Within r2SCAN, Ba3AuSn33 [R3m] is found to have a calculated band gap of 0.00 eV.
Within r2SCAN, Al4PdCo3 [P4/mmm, #123] is found to have a volume of 12.2 Å³/atom.